Simulation summary

r2SCAN+rVV10 with HSE06 band edges run on chalcopyrite copper gallium telluride, H at an interstitial site finished: (−1/+1) defect level above the top of the valence band = 0.54 eV, (−1/+1) defect level below the bottom of the conduction band = 0.85 eV
hybrid DFT (HSE06) run on Zn3WN4 (Pmn21), interstitial W finished: (−1/0) defect level above the top of the valence band = 2.78 eV, (−1/0) defect level below the bottom of the conduction band = 1.06 eV, (−2/−1) defect level above the top of the valence band = 3.65 eV, (−2/−1) defect level below the bottom of the conduction band = 0.19 eV
r2SCAN+rVV10 with HSE06 band edges run on BaYCuTe3 (Cmcm), La substituting for Ba finished: (0/+1) defect level above the top of the valence band = 1.13 eV, (0/+1) defect level below the bottom of the conduction band = 0.03 eV
DFT (r2SCAN) run on amorphous O66.67Ge33.33, Re substituting for Ge, mean of the individual site values (remark: the same calculation in HSE06 failed its lab check; a learned potential made the glass) finished: (+1/+2) defect level above the top of the valence band = 1.36 eV, (0/+1) defect level above the top of the valence band = 2.63 eV, (−1/0) defect level above the top of the valence band = 3.42 eV
DD-RSH-CAM run on iodyl disulfate (P2_1/c), vacant O site, Wyckoff position 4e at (0.08, 0.67, 0.68) (remark: further charges may be stable) finished: (0/+2) defect level above the top of the valence band = 2.46 eV, (0/+2) defect level below the bottom of the conduction band = 3.64 eV
r2SCAN with HSE06 band edges run on RbLiHfS3 (Cmcm), Nb substituting for Hf finished: (0/+1) defect level above the top of the valence band = 1.43 eV, (0/+1) defect level below the bottom of the conduction band = 1.08 eV, (−1/0) defect level above the top of the valence band = 1.86 eV, (−1/0) defect level below the bottom of the conduction band = 0.65 eV, (−2/−1) defect level above the top of the valence band = 2.46 eV, (−2/−1) defect level below the bottom of the conduction band = 0.05 eV
hybrid DFT (HSE06) run on h-BN (P63/mmc), Al on B's site next to B on N's site finished: (−2/−1) defect level above the top of the valence band = 4.72 eV, (−2/−1) defect level below the bottom of the conduction band = 0.83 eV
r2SCAN with HSE06 band edges run on Ba5SrO6 (C2/m), Ba interstitial (remark: further charges may be stable) finished: (0/+1) defect level above the top of the valence band = 3.48 eV, (0/+1) defect level below the bottom of the conduction band = 0.00 eV
r2SCAN with HSE06 band edges run on Cd3BeS4 (P-43m), interstitial Cd (remark: further charges may be stable) finished: (0/+2) defect level above the top of the valence band = 1.95 eV, (0/+2) defect level below the bottom of the conduction band = 0.81 eV
hybrid DFT (HSE06) run on zinc-blende SiGe, defect pair of a vacant Ge site and H at an interstitial site, ordered alloy (remark: v_Ge–H_i(-1) can rearrange into a lower defect; v_Ge–H_i(-2) can rearrange into a lower defect) finished: (−2/−1) defect level above the top of the valence band = 0.96 eV, (−2/−1) defect level below the bottom of the conduction band = 0.13 eV